SnMo2O6 (P21/c) by r2SCAN+U+rVV10 -> maximum atomic magnetic moment μ_max 1.17 Bohr magnetons, J_s 0.00 T, E(lowest non-FM order) − E(FM) -3 meV per magnetic atom
amorphous Bi₁₂.₆Ti₈.₆Al₃.₆Te₁₁.₂O₆₄ by r2SCAN+rVV10 (remark: a learned potential made the glass) -> gravimetric density 6.123 g/cm^3, Young's modulus 54.119 GPa, mean cation coordination number 4.907, average nearest-neighbor bond length 2.084 Å, formation energy per atom -1.946 eV per atom
ordered GaSb₀.₅As₀.₅ (Pmn2₁) by HSE06 -> theoretical direct band gap 0.55 eV [lab value: GaSb0.5As0.5 (alloy, F-43m): band gap = 0.81 eV]
SrSeF (Immm) by r²SCAN -> imaginary dielectric function ε_2 (interband only) at 0.5 eV 0.00, imaginary dielectric function ε_2 (interband only) at 0.75 eV 0.00, imaginary dielectric function ε_2 (interband only) at 1 eV 0.00, imaginary dielectric function ε_2 (interband only) at 1.25 eV 0.00, imaginary dielectric function ε_2 (interband only) at 1.5 eV 0.00, imaginary dielectric function ε_2 (interband only) at 2 eV 1.5
RbAcGeSe4 (P21/m) by r2SCAN+rVV10 -> average atomic basin volume of rubidium from Bader analysis 29.0 Å³, average atomic basin volume of actinium from Bader analysis 25.6 Å³, average atomic basin volume of germanium from Bader analysis 14.8 Å³, average atomic basin volume of selenium from Bader analysis 37.5 Å³
SrPdZnSb2 (P4/nmm) by r²SCAN -> wavelength of the reflectance dip 570 nm, minimum reflectance of the dip 38 %
CuAl(001)/Bi₂O₂Se(103) by r2SCAN+rVV10 -> minimum distance across the interface d_min 1.79 Å
GdSb(100)/Fe(100) by r2SCAN+rVV10 -> work of separation W_sep 1.66 J m-2, minimum distance across the interface d_min 2.63 Å, work function of GdSb minus that of Fe 0.28 eV